Computed values

Within HSE06 + SOC, CuGaTe2 (R3m) is found to have a ni(300 K) of 2.2e+19 per cm³, a ni(600 K) of 5.3e+19 per cm³ and a ni(900 K) of 9.5e+19 per cm³.
Within r2SCAN meta-GGA, BaLi3NaB6O12 (R-3) is found to have an electron effective mass of 0.66 m_e.